formula & space group & case & functional & remark & result \\
\hline
Ca$_2$OsO$_6$ & #136 & - & DFT (r2SCAN) & - & mean atomic volume 13.7 Å^3/atom \\
2H-barium nickel trioxide & - & Ba-on-Ni antisite (BaNi) & r2SCAN with HSE06 band edges & further charges may be stable & zero-phonon line for electron capture in charge state +2 1.71 eV; relaxation energy for electron capture in charge state +2 0.81 eV; mean energy of the phonons coupled to electron capture by a center of charge +2 56 meV; classical barrier for nonradiative electron capture in the +2 charge state 0.25 eV; free-to-bound emission peak (radiative electron capture, initial q = +2) 0.91 eV; emission linewidth at 300 K for electron capture by the +2 charge state 0.56 eV \\
KLi$_2$SbSe$_3$S & #8 & - & DFT (r2SCAN) & - & mean atomic volume 26.7 Å^3/atom \\
W$_3$MoO$_8$ & #25 & - & HSE06+D3(BJ) & - & ΔH$_f$ -1.83 eV per atom \\